Task: estimate the DFT (r2SCAN) result for GaCuU [P63/mmc].
Answer: cell volume (6 atoms) 105.8 Å³

Q: What does r2SCAN+SOC give for HgMg3S3Se [Cm]?
A: The cell volume (16 atoms) is 388.4 Å³ and the volume per atom is 24.28 Å³.

Q: What does rev-vdW-DF2 give for NO2 [P1]?
A: The cell volume is 78.66 Å³ and the number of atoms in the cell is 6.

Task: estimate the r2SCAN+rVV10 result for Ti5As2 [P21/m].
Answer: cell volume (Z = 10) 1123 Å³

Q: What does HSE06+D3(BJ) give for ReW3S4Se4 [Imm2]?
A: The cell volume (Z = 2) is 428.0 Å³ and the volume per atom is 17.83 Å³.

Q: What does CHGNet 0.3.0 (machine-learned potential) give for In2RhY [Cmcm]?
A: The cell volume (16 atoms) is 355.3 Å³.

Q: What does r2SCAN+rVV10 give for UTl2RbTe4 [P2/m]?
A: The cell volume is 296.7 Å³, the number of atoms in the cell is 8 and the volume per atom is 37.09 Å³.

Task: estimate the DFT (r2SCAN) result for Ra2LuSbO6 [Fm-3m].
Answer: cell volume 604.8 Å³ and number of atoms in the cell 40

Task: estimate the MS-B86bl result for rock-salt InAs [Fm-3m].
Answer: cell volume (8 atoms) 184.6 Å³

Q: What does DFT-LDA give for WTiO5 [Amm2]?
A: The cell volume (14 atoms) is 177.1 Å³ and the volume per atom is 12.65 Å³.

Task: estimate the PBE+U result for NiZnSn2O6 [R3].
Answer: cell volume (hexagonal axes, Z = 3) 351.9 Å³

Task: estimate the DFT (PBEsol) result for TaMoCN [P3m1].
Answer: cell volume (4 atoms) 41.03 Å³

Task: estimate the PET-MAD-S 1.6 (machine-learned potential) result for Sc4CuAu3 [Im-3m].
Answer: cell volume 303.6 Å³ and number of atoms in the cell 16

Task: estimate the optB86b-vdW result for SiPd [P63/mmc].
Answer: cell volume (4 atoms) 62.88 Å³ and volume per atom 15.72 Å³

Q: What does DFT (r2SCAN) give for Zn3MgO4 [Pmn21]?
A: The cell volume is 189.0 Å³ and the number of formula units Z is 2.

Q: What does r2SCAN+rVV10 give for ZrNI [P21/c]?
A: The cell volume (12 atoms) is 292.4 Å³ and the volume per atom is 24.37 Å³.

Q: What does r2SCAN+D3(BJ) give for PtTaSe4 [C2/c]?
A: The cell volume (Z = 8) is 1087 Å³.

Q: What does DFT (r2SCAN) give for Hf3CBi [Cmcm]?
A: The cell volume is 376.2 Å³ and the number of formula units Z is 4.

Q: What does DFT (PBEsol) give for Mg4PbSeTe4 [R3m]?
A: The cell volume (hexagonal axes, Z = 3) is 1017 Å³ and the volume per atom is 33.89 Å³.

Q: What does PET-OMat-S (machine-learned potential) give for Sn3Nb4 [I4/mmm]?
A: The cell volume (Z = 2) is 278.8 Å³ and the volume per atom is 19.92 Å³.

Task: estimate the DFT (r2SCAN) result for Co2Sc2Ge [C2/c].
Answer: cell volume 313.2 Å³ and number of atoms in the cell 20

Task: estimate the r2SCAN+U+rVV10 result for Mo2ScO6 [P-1].
Answer: cell volume (Z = 2) 207.9 Å³

Task: estimate the r2SCAN+U result for Fe2MgF6 [Cmmm].
Answer: cell volume 424.4 Å³ and number of formula units Z 4

Q: What does MACE-MPA-0 (machine-learned potential) give for SrBaS2O8 [P-3m1]?
A: The cell volume is 212.4 Å³ and the number of atoms in the cell is 12.